| crystal | symmetry | method | result |
|---|---|---|---|
| FrUF6 | R-3 | r²SCAN+U | unit cell volume (hexagonal axes, Z = 3) 486.0 Å³; volume per atom 20.25 Å³ |
| rock-salt sodium iodide | - | MACE-MPA-0 (machine-learned potential) | unit cell volume 279.0 Å³; number of formula units Z 4; volume per atom 34.88 Å³ |
| dioptase (CuSiO3·H2O) | - | revTPSS | unit cell volume (hexagonal axes) 1452 Å³; number of formula units Z 18 |
| Ta2TiC3 | Immm | MACE-MPA-0 (machine-learned potential) | unit cell volume 130.1 Å³; number of atoms in the cell 12 |